First-principles data

[r²SCAN+rVV10 with HSE06 band edges] olivine-type Ca₂SiSe₄, silicon self-interstitial (Siᵢ), at the defect's most favorable μ limit: formation energy with Fermi level at valence band top (charge -2) = 8.24 eV
[r²SCAN with HSE06 band edges] LaCuTeS (space group P21/c), interstitial H, in the growth that favours it most: formation energy with Fermi level at valence band top (charge +1) = 1.35 eV, formation energy with Fermi level at valence band top (charge 0) = 1.73 eV, formation energy with Fermi level at valence band top (charge -1) = 2.35 eV
[r²SCAN with HSE06 band edges] Cd1 Cu2 S3 Se1 Si1 (space group Cm), indium-for-cadmium substitution (InCd), at the defect's most favorable μ limit: formation energy with Fermi level at valence band top (charge +1) = -0.54 eV, formation energy with Fermi level at valence band top (charge 0) = 1.11 eV, formation energy with Fermi level at valence band top (charge -1) = 2.96 eV
[r²SCAN+rVV10 with HSE06 band edges] Se2 Te1 Y2 (space group Immm), tellurium self-interstitial (Teᵢ), at the defect's most favorable μ limit (remark: further charges may be stable): formation energy with Fermi level at valence band top (charge -2) = 4.15 eV
[r²SCAN with HSE06 band edges] zinc orthosilicate-III (space group Pnma), silicon antisite on the zinc site (SiZn), at the defect's most favorable μ limit (remark: further charges may be stable): formation energy with Fermi level at valence band top (charge +2) = -4.38 eV
[r²SCAN with HSE06 band edges] InAlN2 (space group I-42d), O on N's site, in equilibrium with the phases into which the crystal would decompose (remark: further charges may be stable): formation energy with Fermi level at valence band top (charge +1) = -1.60 eV, formation energy with Fermi level at valence band top (charge 0) = 0.91 eV
[r²SCAN with HSE06 band edges] chalcopyrite Ga₀.₅Al₀.₅As, hydrogen interstitial defect (Hᵢ), at the defect's most favorable μ limit: formation energy with Fermi level at valence band top (charge +1) = 1.35 eV, formation energy with Fermi level at valence band top (charge -1) = 2.95 eV
[r²SCAN with HSE06 band edges] double perovskite Sr2SmSbO6, Sb-on-Sm antisite, growth conditions most conducive to defect formation (remark: further charges may be stable): formation energy with Fermi level at valence band top (charge +2) = -4.86 eV, formation energy with Fermi level at valence band top (charge +1) = -1.60 eV, formation energy with Fermi level at valence band top (charge 0) = 1.11 eV